Simulation summary

Zn$_{4}$P$_{6}$ON$_{12}$ (I$\bar{4}$3m, No. 217), N_O–O_N double antisite, charge: 0 / r2SCAN / energy to exchange two nearby atoms 0.79 eV
La$_{2}$Mg$_{16}$Ag (R3m, No. 160), Ag_Mg–Mg_Ag double antisite, charge: 0 / r2SCAN / energy to exchange two nearby atoms -0.55 eV
MgHg2CdTe4 (I-42m), Hg and Mg on each other's sites, charge: 0 / r²SCAN+rVV10 / energy to exchange two nearby atoms -0.04 eV